Computed values

[r2SCAN+rVV10] monoclinic Cr2TiSe6 (C2/m): modulus of rigidity = 14.3 GPa, elastic modulus = 38.2 GPa, transverse contraction ratio = 0.34, mass per unit volume = 5.39 g/cm³, bulk modulus (K) = 36.7 GPa, universal elastic anisotropy index = 5.9
[r²SCAN] Cu4In3AlSe8 (P1), at 300 K: 50% thermal conductivity accumulation frequency = 25 cm-1, 90% thermal conductivity accumulation frequency = 47 cm-1
[r²SCAN] orthorhombic TlP5 (Pmc21), T = 300 K: κ_lat (a axis) = 1.9 W/(m K), κ_L,b = 0.21 W/(m K), lattice thermal conductivity along the c axis = 0.42 W/(m K)
[r²SCAN] BaSrGe (Pnma): √⟨u²⟩ per Cartesian component for Ba at 0 K = 0.047 Å, √⟨u²⟩ per Cartesian component for Sr at 0 K = 0.048 Å, √⟨u²⟩ per Cartesian component for Ge at 0 K = 0.050 Å
[PBEsol] tetragonal RuCo2Al3 (P4/mmm), (110) face, film thickness 8.2 Å: density of electronic states g(E) within roughly 0.2 eV on either side of the Fermi level = 0.877 states/eV per atom
[PET-OMat-S (machine-learned potential)] monoclinic Hg2MgZn3S6 (Pm) (remark: without LO-TO splitting): highest-frequency Γ mode without LO–TO splitting = 345 cm-1
[r²SCAN] monoclinic Mg3Si2 (C2/c): number of 3p electrons per silicon atom in filled states = 4.0, occupied Si 3p band center relative to the Fermi level = -3.18 eV
[r²SCAN] monoclinic Pb3Zn4Te7 (Cm): calculated E_g (direct) = 1.197 eV
[r2SCAN+D4] rhombohedral Ta2Mo2O11 (R-3m): bulk elastic modulus = 53 GPa
[r2SCAN+U] cubic Ba2BiFeO6 (Fm-3m), T = 600 K: median phonon MFP for thermal transport = 6.6 nm, median v_g of heat-carrying phonons = 3.0 km s⁻¹, median lifetime of heat-carrying phonons = 2.8 ps
[r²SCAN] cubic Pt7Al (Fm-3m), +2% [111] uniaxial strain: unit-cell parameter a = 7.856 Å, mass per unit volume = 19.08 g/cm³, average nearest-neighbour interatomic distance = 2.753 Å, shortest Pt–neighbor distance in the first coordination shell = 2.753 Å, maximum first-shell bond length around platinum = 2.802 Å, average lateral strain = -0.671 %
[r²SCAN] tetragonal Ba2Zn3InGe4 (P-4m2): principal component of the electric field gradient at the barium site = 3.45 ×10²¹ V/m², asymmetry parameter of the electric field gradient at Ba = 0.49, modulus of the barium nuclear quadrupole coupling e²Qq/h = 19.7 MHz, max. NQR freq. (Ba) = 10.2 MHz, principal component of the electric field gradient at the indium site = -5.87 ×10²¹ V/m², asymmetry parameter of the electric field gradient at In = 0.00
[r²SCAN] Ca2ZnIn8 (P4/mmm): number of 3d electrons per zinc atom in filled states = 9.9, occupied Zn 3d band center relative to the Fermi level = -7.90 eV, number of 5s electrons per indium atom in filled states = 1.3, occupied In 5s band center relative to the Fermi level = -5.18 eV, number of 5p electrons per indium atom in filled states = 2.2, occupied In 5p band center relative to the Fermi level = -2.97 eV
[r²SCAN] rhombohedral Ca2Ni3Rh (R-3m): logarithmic derivative of the magnetic moment with respect to volume = 10.3, bulk modulus (K) = 110 GPa
[r²SCAN] Ti2GeC MAX phase: E_form = -0.9 eV atom⁻¹
[TPSS] monoclinic CaAu2Sn2 (P21/m) (remark: doubtful: it includes the strain energy of another functional's geometry): E_form = -0.5 eV atom⁻¹